{"compound": "VTi2Si3", "space_group": "Amm2", "method": "LDA", "unit cell volume (12 atoms) [Å³]": 160.0}
{"compound": "HfO2", "space_group": "Pca21", "method": "r2SCAN+D3(BJ)", "unit cell volume (12 atoms) [Å³]": 132.6}
{"compound": "VSn3S7Te", "space_group": "P3m1", "method": "BEEF-vdW", "remark": "doubtful: it relaxed to a cell whose proportions differ from the given one's by over 8%", "unit cell volume [Å³]": 304.1, "number of formula units Z": 1}
{"compound": "SrRhGa6", "space_group": "P4/mmm", "method": "WC", "unit cell volume [Å³]": 152.7, "number of atoms in the cell": 8}
{"compound": "AgErTe2", "space_group": "P3m1", "method": "r2SCAN", "unit cell volume (4 atoms) [Å³]": 125.7}
{"compound": "In4Pt3", "space_group": "Cmmm", "method": "PBEsol", "unit cell volume [Å³]": 267.5, "number of atoms in the cell": 14, "volume per atom [Å³]": 19.11}
{"compound": "BiLaOSe2", "space_group": "P4/nmm", "method": "r2SCAN+rVV10", "unit cell volume (10 atoms) [Å³]": 248.8}
{"compound": "AlGaLa", "space_group": "C2/m", "method": "MACE-MPA-0 (machine-learned potential)", "unit cell volume (12 atoms) [Å³]": 282.4}
{"compound": "CsCl-type TlLa", "space_group": "Pm-3m", "method": "r2SCAN+rVV10", "unit cell volume (2 atoms) [Å³]": 61.70}
{"compound": "4Hb-TaSe2", "space_group": "P63/mmc", "method": "r2SCAN", "unit cell volume (12 atoms) [Å³]": 277.2}
{"compound": "CuAu2AgIn", "space_group": "P3m1", "method": "SevenNet-0 (machine-learned potential)", "unit cell volume [Å³]": 97.05, "number of atoms in the cell": 5}
{"compound": "InAlFe3Si3", "space_group": "P-1", "method": "PBEsol", "unit cell volume [Å³]": 203.7, "number of formula units Z": 2}
{"compound": "ZrSb4O8", "space_group": "P-4b2", "method": "r2SCAN+rVV10", "unit cell volume [Å³]": 441.0, "number of formula units Z": 2}
{"compound": "WNbTa", "space_group": "Fmm2", "method": "r2SCAN", "unit cell volume [Å³]": 206.2, "number of atoms in the cell": 12, "volume per atom [Å³]": 17.18}
{"compound": "Ca2RhAlO6", "space_group": "C2/m", "method": "r2SCAN", "unit cell volume [Å³]": 214.4, "number of formula units Z": 2, "volume per atom [Å³]": 10.72}
{"compound": "1T-platinum diselenide", "space_group": "P-3m1", "method": "r2SCAN+rVV10", "remark": "doubtful: it relaxed to a cell whose proportions differ from the given one's by over 8%", "unit cell volume [Å³]": 63.97, "number of formula units Z": 1, "volume per atom [Å³]": 21.32}
{"compound": "delta-niobium nitride", "method": "PBE+D3", "unit cell volume (Z = 4) [Å³]": 84.24}
{"compound": "PtTi3B4", "space_group": "Pmmm", "method": "PBEsol", "unit cell volume (8 atoms) [Å³]": 80.84}
{"compound": "bismuth telluride", "space_group": "R-3m", "method": "MACE-MPA-0+D3(BJ) (machine-learned potential)", "unit cell volume (hexagonal axes, 15 atoms) [Å³]": 508.2}
{"compound": "InRhPtSc", "space_group": "F-43m", "method": "HSE06", "unit cell volume [Å³]": 270.2, "number of formula units Z": 4, "volume per atom [Å³]": 16.89}
{"compound": "Cu2PtCa2", "space_group": "Immm", "method": "r2SCAN", "unit cell volume (10 atoms) [Å³]": 197.9}
{"compound": "TaSbO5", "space_group": "Amm2", "method": "PBEsol", "unit cell volume [Å³]": 193.3, "number of formula units Z": 2}
{"compound": "Al3Na5F14", "space_group": "P4/mnc", "method": "revPBE", "unit cell volume [Å³]": 570.2, "number of formula units Z": 2, "volume per atom [Å³]": 12.96}
{"compound": "Mg8SeSTe6", "space_group": "Pm", "method": "SCAN+rVV10", "unit cell volume [Å³]": 492.2, "number of formula units Z": 1}
{"compound": "NaNiO2", "space_group": "I-42d", "method": "r2SCAN+U", "unit cell volume (16 atoms) [Å³]": 202.9}
{"compound": "Tl2F5", "space_group": "C2/c", "method": "r2SCAN", "unit cell volume [Å³]": 389.2, "number of atoms in the cell": 28}
{"compound": "KNbS3", "space_group": "R3m", "method": "LDA", "unit cell volume (hexagonal axes, 15 atoms) [Å³]": 332.1}
{"compound": "C4H12Al2B12Cl12", "space_group": "P21/c", "method": "r2SCAN+D3(BJ)", "unit cell volume [Å³]": 1281, "number of atoms in the cell": 84}
{"compound": "Sr3As2O3Te3", "space_group": "R3m", "method": "r2SCAN+rVV10", "unit cell volume (hexagonal axes) [Å³]": 821.4, "number of formula units Z": 3, "volume per atom [Å³]": 24.89}
{"compound": "B2 cesium bromide", "method": "r2SCAN+D3(BJ)", "unit cell volume [Å³]": 78.77, "number of atoms in the cell": 2}
{"compound": "MoTaGe2Si2", "space_group": "Amm2", "method": "HSE06", "unit cell volume (Z = 2) [Å³]": 175.7}
{"compound": "HfWCSi", "space_group": "R3m", "method": "revTPSS", "unit cell volume (hexagonal axes) [Å³]": 168.0, "number of atoms in the cell": 12, "volume per atom [Å³]": 14.00}